Computed values

We ran HSEsol on NaMoS2 (sodium molybdenum sulfide) (P-1) and found that its total magnetic moment per formula unit is 0.00 μB.
We ran r²SCAN on CoAu2Sn6 (P21/c) and found that its total magnetic moment per formula unit is 0.00 μB.
When Zr2Ti2CrN5 (zirconium titanium chromium nitride) (I4/mmm) is calculated with r²SCAN+rVV10 (remark: another spin order may be lower), the total magnetic moment per formula unit is 2.93 μB.
We ran r²SCAN+rVV10 on Ca2AsCl (R-3m) and found that its total magnetic moment per formula unit is 0.00 μB.
When Tl3YBr6 (thallium yttrium bromide) (P21/c) is calculated with r²SCAN+rVV10, the total magnetic moment per formula unit is 0.00 μB.
We ran r²SCAN on PbZrO4 (lead zirconium oxide) (P2/c) and found that its total magnetic moment per formula unit is 0.00 μB.
We ran r²SCAN on EuCaH2Br2 (P4mm) and found that its total magnetic moment per formula unit is 7.00 μB.
When the Fe-Rh-Ni compound Fe2RhNi5 (Pmmm) is calculated with PBE (remark: another spin order may be lower), the total magnetic moment per formula unit is 9.90 μB.
When the U-Ni-Al compound UNiAl (P-62m) is calculated with r²SCAN, the total magnetic moment per formula unit is 0.00 μB.
We ran r²SCAN on the V-Mn-Ru-Sn compound VMn2Ru4Sn (P4/mmm) and found that its total magnetic moment per formula unit is 0.00 μB.
When Am2O2S (P-3m1) is calculated with r²SCAN, the total magnetic moment per formula unit is 12.0 μB.
When MgAl2N2 (magnesium aluminum nitride) (R-3m) is calculated with r²SCAN, the total magnetic moment per formula unit is 0.00 μB.
We ran r²SCAN on Ti2Cr2LaCa3O12 (P1) and found that its total magnetic moment per formula unit is 0.00 μB.
When Al2NbN4H2 (P63/mmc) is calculated with r²SCAN (remark: the magnetic order is undecided), the total magnetic moment per formula unit is 0.85 μB.
We ran r²SCAN on La2Fe3Al9 (C2/c) and found that its total magnetic moment per formula unit is 1.55 μB.
When SrBa2TeO6 (C2/m) is calculated with r²SCAN, the total magnetic moment per formula unit is 0.00 μB.
We ran r²SCAN on ScZnGaGe (scandium zinc gallium germanide) (Pmmm) and found that its total magnetic moment per formula unit is 0.00 μB.
When MgSc2GeSi (Cmmm) is calculated with PBE, the total magnetic moment per formula unit is 0.00 μB.
When Fe2Mn3Pd4 (C2/m) is calculated with r²SCAN (remark: not the ground state), the total magnetic moment per formula unit is 20.06 μB.
We ran r²SCAN on TaBi2O5F (Pc) and found that its total magnetic moment per formula unit is 0.00 μB.
We ran HSE06 on PtS (P42/m) and found that its total magnetic moment per formula unit is 0.00 μB.
When Ru2YB2C (I4/mmm) is calculated with r²SCAN, the total magnetic moment per formula unit is 0.00 μB.
When CoMnO5B (P21/c) is calculated with r²SCAN+U, the total magnetic moment per formula unit is 3.00 μB.
We ran r²SCAN on KMnH3 (potassium manganese hydride) (P63/mmc) and found that its total magnetic moment per formula unit is 3.76 μB.